* tetragonal CaMgAgAlS4 (space group I-4): HSE06 (remark: doubtful: it includes the strain energy of another functional's geometry) mixing enthalpy with respect to I-42m Mg2AgAlS4 and I-42m Ca2AgAlS4 -3.680 meV per atom